Computed values

Au1 Cl5 K6 in C2/m, no. 12
functional: r2SCAN+rVV10
cell volume (Z = 2): 747.8 Å³

coesite (SiO2) in C2/c, no. 15
functional: DFT-PBEsol
volume of the unit cell (Z = 16): 557.4 Å³

Nb2CSe2 in P-3m1
functional: r2SCAN+rVV10
conventional cell volume: 86.90 Å³
number of atoms in the cell: 5

MoNiAl2 in Fm-3m
functional: DFT-PBEsol
conventional cell volume: 213.7 Å³
number of atoms in the cell: 16
volume per atom: 13.36 Å³

Ga1 In1 Te2 in I222, no. 23
functional: DFT-PBEsol
volume of the unit cell: 456.4 Å³
number of formula units Z: 4
volume per atom: 28.53 Å³

CsCuCd2Te3 in P2221
functional: r2SCAN+rVV10
conventional cell volume: 480.1 Å³
number of formula units Z: 2

As2 H2 K1 O8 Sc1 in C2/c, no. 15
functional: DFT-r2SCAN
volume of the conventional unit cell (56 atoms): 771.1 Å³

Cd1 Hf1 Rb2 Te4 in P-6m2, no. 187
functional: DFT-PBE
unit cell volume: 343.9 Å³
number of atoms in the cell: 8

Au2 Cd1 Si1 Te4 in I-42m, no. 121
functional: DFT-r2SCAN
cell volume V: 494.4 Å³
number of atoms in the cell: 16

IrZn in C2/m
functional: DFT-r2SCAN
cell volume: 111.0 Å³
number of atoms in the cell: 8
volume per atom: 13.88 Å³

B5 Ba1 N1 O7 in P21, no. 4
functional: DFT-r2SCAN
unit cell volume: 469.3 Å³
number of atoms in the cell: 56
volume per atom: 8.380 Å³

Ba1 Ca3 O4 in Pm-3m, no. 221
functional: rigid-ion Morse (force field)
volume of the unit cell: 124.4 Å³
number of formula units Z: 1

As1 P1 Zn3 in Cmme, no. 67
functional: PET-MAD-S 1.6 (machine-learned potential)
unit cell volume (Z = 4): 379.4 Å³

O3 Sc2 in P-3m1, no. 164
functional: DFT-PBEsol
cell volume V: 54.02 Å³
number of atoms in the cell: 5
volume per atom: 10.80 Å³

D03 Fe3Al
functional: r2SCAN0
unit cell volume (16 atoms): 205.0 Å³

Al1 F6 Rb2 Tl1 in Fm-3m, no. 225
functional: r2SCAN0
unit-cell volume (Z = 4): 692.4 Å³

Ir1 Mn3 Rh1 Se8 in Cm, no. 8
functional: MACE-MPA-0 (machine-learned potential)
remark: not the ground state
volume of the conventional unit cell (26 atoms): 582.9 Å³
volume per atom: 22.42 Å³

ScOI in Pmmn
functional: SevenNet-0+D3(BJ) (machine-learned potential)
volume of the unit cell: 137.9 Å³
number of formula units Z: 2
volume per atom: 22.99 Å³

C3 Hf2 W2 in P-1, no. 2
functional: DFT-r2SCAN
cell volume: 88.47 Å³
number of formula units Z: 1

Al1 Se4 Ta1 in P2/c, no. 13
functional: DFT-PBEsol
volume of the conventional unit cell (Z = 2): 259.2 Å³
volume per atom: 21.60 Å³

As1 Cs1 Mn2 S1 in Cmcm, no. 63
functional: r2SCAN+rVV10
cell volume V: 500.0 Å³
number of formula units Z: 4
volume per atom: 25.00 Å³

Ni1 Ti1 in Immm, no. 71
functional: DFT-PBEsol
cell volume (Z = 6): 160.3 Å³

Ga2HfTaN5 in Pmc21
functional: DFT-r2SCAN
unit-cell volume: 439.9 Å³
number of atoms in the cell: 36
volume per atom: 12.22 Å³

Ni3Zn3Ga2 in Pmmm
functional: SOGGA11
volume of the conventional unit cell: 110.6 Å³
number of atoms in the cell: 8